* La3Pt2ZnIn3 [No. 189]: r2SCAN La 5d contribution to N(E_F) in states per eV per La atom 0.48, La 4f contribution to N(E_F) in states per eV per La atom 0.065, Pt 5d contribution to N(E_F) in states per eV per Pt atom 0.13, Zn 3d contribution to N(E_F) in states per eV per Zn atom 0.007, In 5s contribution to N(E_F) in states per eV per In atom 0.028, In 5p contribution to N(E_F) in states per eV per In atom 0.38
* La3Pt2Au4 [No. 12]: r2SCAN La 5d contribution to N(E_F) in states per eV per La atom 0.84, La 4f contribution to N(E_F) in states per eV per La atom 0.092, Pt 5d contribution to N(E_F) in states per eV per Pt atom 0.15, Au 5d contribution to N(E_F) in states per eV per Au atom 0.053
* La2PdGe2 [No. 12]: r2SCAN La 5d contribution to N(E_F) in states per eV per La atom 0.61, La 4f contribution to N(E_F) in states per eV per La atom 0.050, Pd 4d contribution to N(E_F) in states per eV per Pd atom 0.13, Ge 4s contribution to N(E_F) in states per eV per Ge atom 0.012, Ge 4p contribution to N(E_F) in states per eV per Ge atom 0.17
* ordered LaAu2In0.5Ga1.5 [No. 115]: r2SCAN Ga 4p contribution to N(E_F) in states per eV per Ga atom 0.57
* SrRu2Ga3 [Cmcm]: r2SCAN Sr 4d contribution to N(E_F) in states per eV per Sr atom 0.30, Ru 4d contribution to N(E_F) in states per eV per Ru atom 0.96, Ga 4s contribution to N(E_F) in states per eV per Ga atom 0.021, Ga 4p contribution to N(E_F) in states per eV per Ga atom 0.24
* Zr5MnFe4 [No. 123]: r2SCAN Zr 4d contribution to N(E_F) in states per eV per Zr atom 0.52, Mn 3d contribution to N(E_F) in states per eV per Mn atom 0.78, Fe 3d contribution to N(E_F) in states per eV per Fe atom 0.43
* CaCu2Ga2 [P4/nmm]: r2SCAN Ca 3d contribution to N(E_F) in states per eV per Ca atom 0.45, Cu 3d contribution to N(E_F) in states per eV per Cu atom 0.12, Ga 4s contribution to N(E_F) in states per eV per Ga atom 0.051, Ga 4p contribution to N(E_F) in states per eV per Ga atom 0.58
* ScTi3Co4 [P4/mmm]: r2SCAN Sc 3d contribution to N(E_F) in states per eV per Sc atom 0.31, Ti 3d contribution to N(E_F) in states per eV per Ti atom 0.62, Co 3d contribution to N(E_F) in states per eV per Co atom 0.17
* BaCaRhIn2 [P4/mmm]: r2SCAN Ba 5d contribution to N(E_F) in states per eV per Ba atom 1.37, Ca 3d contribution to N(E_F) in states per eV per Ca atom 0.16, Rh 4d contribution to N(E_F) in states per eV per Rh atom 0.52, In 5s contribution to N(E_F) in states per eV per In atom 0.024, In 5p contribution to N(E_F) in states per eV per In atom 0.48
* In2Al [No. 140]: r2SCAN In 5s contribution to N(E_F) in states per eV per In atom 0.13, In 5p contribution to N(E_F) in states per eV per In atom 0.29, Al 3p contribution to N(E_F) in states per eV per Al atom 0.25
* TaV3Mo8 [No. 65]: r2SCAN Ta 5d contribution to N(E_F) in states per eV per Ta atom 0.36, V 3d contribution to N(E_F) in states per eV per V atom 0.74, Mo 4d contribution to N(E_F) in states per eV per Mo atom 0.39
* BaCu3Si2 [C2/m]: r2SCAN Ba 5d contribution to N(E_F) in states per eV per Ba atom 0.36, Cu 3d contribution to N(E_F) in states per eV per Cu atom 0.12, Si 3p contribution to N(E_F) in states per eV per Si atom 0.45
* ordered Zr0.5Ti0.5Si [No. 31]: r2SCAN Zr 4d contribution to N(E_F) in states per eV per Zr atom 0.33, Ti 3d contribution to N(E_F) in states per eV per Ti atom 0.47, Si 3p contribution to N(E_F) in states per eV per Si atom 0.052
* EuMn4Al8 [No. 139]: r2SCAN Eu 5d contribution to N(E_F) in states per eV per Eu atom 0.36, Eu 4f contribution to N(E_F) in states per eV per Eu atom 0.97, Mn 3d contribution to N(E_F) in states per eV per Mn atom 0.75, Al 3p contribution to N(E_F) in states per eV per Al atom 0.19
* Y4FeIn [No. 15]: r2SCAN Y 4d contribution to N(E_F) in states per eV per Y atom 0.71, Fe 3d contribution to N(E_F) in states per eV per Fe atom 0.61, In 5s contribution to N(E_F) in states per eV per In atom 0.017, In 5p contribution to N(E_F) in states per eV per In atom 0.42
* Th2IrAs2 [No. 194]: r2SCAN Th 6d contribution to N(E_F) in states per eV per Th atom 0.94, Th 5f contribution to N(E_F) in states per eV per Th atom 0.25, Ir 5d contribution to N(E_F) in states per eV per Ir atom 0.30, As 4s contribution to N(E_F) in states per eV per As atom 0.005, As 4p contribution to N(E_F) in states per eV per As atom 0.084
* MgTiNiCu [No. 216]: r2SCAN Ti 3d contribution to N(E_F) in states per eV per Ti atom 1.72, Ni 3d contribution to N(E_F) in states per eV per Ni atom 0.59, Cu 3d contribution to N(E_F) in states per eV per Cu atom 0.20
* Ba2Sr3Au2 [C2/m]: r2SCAN Ba 5d contribution to N(E_F) in states per eV per Ba atom 0.88, Sr 4d contribution to N(E_F) in states per eV per Sr atom 0.60, Au 5d contribution to N(E_F) in states per eV per Au atom 0.029
* Sc8PdIn3 [No. 186]: r2SCAN Sc 3d contribution to N(E_F) in states per eV per Sc atom 0.59, Pd 4d contribution to N(E_F) in states per eV per Pd atom 0.10, In 5s contribution to N(E_F) in states per eV per In atom 0.005, In 5p contribution to N(E_F) in states per eV per In atom 0.14
* Ag7MgF12 [No. 148]: r2SCAN Ag 4d contribution to N(E_F) in states per eV per Ag atom 0.55, F 2p contribution to N(E_F) in states per eV per F atom 0.15
* KCoTc2O8 [P-3]: r2SCAN+U Co 3d contribution to N(E_F) in states per eV per Co atom 0.32, Tc 4d contribution to N(E_F) in states per eV per Tc atom 1.15, O 2p contribution to N(E_F) in states per eV per O atom 0.26
* fcc RuH: r2SCAN Ru 4d contribution to N(E_F) in states per eV per Ru atom 1.04, H 1s contribution to N(E_F) in states per eV per H atom 0.014
* Zr6C2ON3 [C2/m]: r2SCAN Zr 4d contribution to N(E_F) in states per eV per Zr atom 0.38, C 2p contribution to N(E_F) in states per eV per C atom 0.072, O 2p contribution to N(E_F) in states per eV per O atom 0.063, N 2p contribution to N(E_F) in states per eV per N atom 0.076
* La2PdPtCu [No. 11]: r2SCAN La 5d contribution to N(E_F) in states per eV per La atom 0.79, La 4f contribution to N(E_F) in states per eV per La atom 0.079, Pd 4d contribution to N(E_F) in states per eV per Pd atom 0.12, Pt 5d contribution to N(E_F) in states per eV per Pt atom 0.13, Cu 3d contribution to N(E_F) in states per eV per Cu atom 0.078
* YSn [No. 62]: r2SCAN Y 4d contribution to N(E_F) in states per eV per Y atom 0.64, Sn 5s contribution to N(E_F) in states per eV per Sn atom 0.011, Sn 5p contribution to N(E_F) in states per eV per Sn atom 0.18
* V3WCr [No. 12]: r2SCAN V 3d contribution to N(E_F) in states per eV per V atom 1.09, W 5d contribution to N(E_F) in states per eV per W atom 0.39, Cr 3d contribution to N(E_F) in states per eV per Cr atom 0.79
* Cu2InGa2 [No. 194]: r2SCAN Cu 3d contribution to N(E_F) in states per eV per Cu atom 0.088, In 5s contribution to N(E_F) in states per eV per In atom 0.099, In 5p contribution to N(E_F) in states per eV per In atom 0.34, Ga 4s contribution to N(E_F) in states per eV per Ga atom 0.073, Ga 4p contribution to N(E_F) in states per eV per Ga atom 0.44
* Sr2AgIn6 [No. 12]: r2SCAN Sr 4d contribution to N(E_F) in states per eV per Sr atom 0.35, Ag 4d contribution to N(E_F) in states per eV per Ag atom 0.066, In 5s contribution to N(E_F) in states per eV per In atom 0.067, In 5p contribution to N(E_F) in states per eV per In atom 0.29
* AgAu4Zn5 [No. 123]: r2SCAN Ag 4d contribution to N(E_F) in states per eV per Ag atom 0.034, Au 5d contribution to N(E_F) in states per eV per Au atom 0.053, Zn 3d contribution to N(E_F) in states per eV per Zn atom 0.005
* YZn2In2 [No. 139]: r2SCAN Y 4d contribution to N(E_F) in states per eV per Y atom 0.48, Zn 3d contribution to N(E_F) in states per eV per Zn atom 0.006, In 5s contribution to N(E_F) in states per eV per In atom 0.023, In 5p contribution to N(E_F) in states per eV per In atom 0.15
* La2Au4ZnSn [P-3m1]: r2SCAN La 5d contribution to N(E_F) in states per eV per La atom 1.20, La 4f contribution to N(E_F) in states per eV per La atom 0.13, Au 5d contribution to N(E_F) in states per eV per Au atom 0.095, Zn 3d contribution to N(E_F) in states per eV per Zn atom 0.006, Sn 5s contribution to N(E_F) in states per eV per Sn atom 0.049, Sn 5p contribution to N(E_F) in states per eV per Sn atom 0.84
* Sc2Cu3Au [P4mm]: r2SCAN Sc 3d contribution to N(E_F) in states per eV per Sc atom 0.49, Cu 3d contribution to N(E_F) in states per eV per Cu atom 0.036, Au 5d contribution to N(E_F) in states per eV per Au atom 0.036